Simulation summary

Rh₆Pt (#12) was studied in DFT-r2SCAN, where its hull distance equals 0.0 meV/atom, its atomisation energy per atom equals 5.49 eV/atom, its total density of states (TDOS) at EF equals 1.31 per eV per atom, its bare Sommerfeld coefficient equals 21.56 mJ/(mol K²), its density ρ equals 13.83 g/cm3 and its E_form (SOC) equals -0.018 eV/atom.
Mo₂CuAl (#123) was studied in PBEsol+DMFT, where its coefficient of the T-linear term in the electronic heat capacity equals 4.868 mJ/(mol K²).
Within DFT-r2SCAN, Ni₉GaSi₂ (#123) is found to have a hull distance of 0.0 meV/atom, an atomisation energy per atom of 4.89 eV/atom, a total density of states (TDOS) at EF of 0.61 per eV per atom, a bare Sommerfeld coefficient of 17.3 mJ/(mol K²) and a density ρ of 8.52 g/cm3.
CaZn₂Al₅ (#71) was studied in DFT-r2SCAN, where its hull distance equals 55 meV/atom, its atomisation energy per atom equals 3.03 eV/atom, its total density of states (TDOS) at EF equals 0.25 per eV per atom, its bare Sommerfeld coefficient equals 4.64 mJ/(mol K²) and its density ρ equals 3.47 g/cm3.
The (100) facet of vanadium digermanide (VGe2) (#139) (4.9 Å thick film) was studied in PBEsol+DMFT, where its coefficient of the T-linear term in the electronic heat capacity equals 7.704 mJ/(mol K²).
Within DFT-r2SCAN, LiCa₂Ge₃ (#58) is found to have a hull distance of 0.0 meV/atom, an atomisation energy per atom of 3.55 eV/atom, a total density of states (TDOS) at EF of 0.17 per eV per atom, a bare Sommerfeld coefficient of 2.34 mJ/(mol K²) and a density ρ of 3.78 g/cm3.
Within DFT-r2SCAN, TiCuSiAs (P4/nmm) is found to have a hull distance of 47 meV/atom, an atomisation energy per atom of 4.54 eV/atom, a total density of states (TDOS) at EF of 0.24 per eV per atom, a bare Sommerfeld coefficient of 2.24 mJ/(mol K²) and a density ρ of 6.11 g/cm3.
Within DFT-r2SCAN, NbCrSi (#62) is found to have a hull distance of 0.0 meV/atom, an atomisation energy per atom of 5.35 eV/atom, a total density of states (TDOS) at EF of 0.25 per eV per atom, a bare Sommerfeld coefficient of 1.77 mJ/(mol K²) and a density ρ of 6.52 g/cm3. Experiment gives NbCrSi (Fe2P type, P-62m) a density of 6.6 g/cm³ (direct density measurement).
V6MoSi (Pm-3) was studied in DFT-r2SCAN, where its hull distance equals 66 meV/atom, its atomisation energy per atom equals 5.03 eV/atom, its total density of states (TDOS) at EF equals 0.63 per eV per atom, its bare Sommerfeld coefficient equals 11.92 mJ/(mol K²) and its density ρ equals 6.66 g/cm3.
Within DFT-r2SCAN, BYF (BaY2F8) (#12) is found to have a vibrational contribution to the entropy at 50 K of 21 J/(mol K), a vibrational contribution to the entropy at 100 K of 76 J/(mol K), a vibrational contribution to the entropy at 200 K of 190 J/(mol K), a vibrational contribution to the entropy at 298 K of 280 J/(mol K), a vibrational contribution to the entropy at 600 K of 459 J/(mol K) and a vibrational contribution to the entropy at 1000 K of 596 J/(mol K).
Ru₂CuAl₃ (#123) was studied in PBEsol+DMFT, where its coefficient of the T-linear term in the electronic heat capacity equals 4.284 mJ/(mol K²).
Mn₃FeAl₆ (#38) was studied in PBEsol+DMFT, where its coefficient of the T-linear term in the electronic heat capacity equals 95.42 mJ/(mol K²).
Within PBEsol+DMFT, NbIr₃ (#194) is found to have a coefficient of the T-linear term in the electronic heat capacity of 3.232 mJ/(mol K²).
CrCo₂ZnN (#123) was studied in DFT-r2SCAN, where its hull distance equals 258 meV/atom, its atomisation energy per atom equals 3.95 eV/atom, its total density of states (TDOS) at EF equals 0.46 per eV per atom, its bare Sommerfeld coefficient equals 5.45 mJ/(mol K²) and its density ρ equals 7.75 g/cm3.
SrNi₂AsN (#63) was studied in DFT-r2SCAN, where its hull distance equals 71 meV/atom, its atomisation energy per atom equals 4.27 eV/atom, its total density of states (TDOS) at EF equals 0.45 per eV per atom, its bare Sommerfeld coefficient equals 5.30 mJ/(mol K²) and its density ρ equals 6.60 g/cm3.
Hf₂Rh₃Sn (#164) was studied in DFT-r2SCAN, where its hull distance equals 36 meV/atom, its atomisation energy per atom equals 6.24 eV/atom, its total density of states (TDOS) at EF equals 0.60 per eV per atom, its bare Sommerfeld coefficient equals 8.52 mJ/(mol K²), its density ρ equals 12.68 g/cm3 and its E_form (SOC) equals -0.857 eV/atom.